Simulation summary

Task: estimate the DFT-r2SCAN result for W2CuErO8 [P-1, no. 2].
Answer: electron Frohlich coupling 3.46, electron polaron binding 172 meV, electron polaron mass 3.9 m_e, hole Frohlich coupling 4.46, hole polaron binding 226 meV and hole polaron mass 9.3 m_e

Q: What does DFT-r2SCAN give for KAl3S2O14H6 [R-3m, no. 166]?
A: The electron Frohlich coupling is 2.12, the electron polaron binding is 177 meV, the electron polaron mass is 0.76 m_e, the hole Frohlich coupling is 4.79, the hole polaron binding is 421 meV and the mean longitudinal polar phonon is 81 meV.

Q: What does DFT-r2SCAN give for AlSc3O6 [R-3, no. 148]?
A: The electron Frohlich coupling is 3.86, the electron polaron binding is 366 meV, the hole Frohlich coupling is 3.63 and the hole polaron binding is 342 meV.

Q: What does DFT-r2SCAN give for TaSbO5 [C2/c, no. 15]?
A: The electron Frohlich coupling is 2.07, the electron polaron binding is 152 meV, the electron polaron mass is 1.0 m_e, the hole Frohlich coupling is 3.55, the hole polaron binding is 264 meV and the hole polaron mass is 4.2 m_e.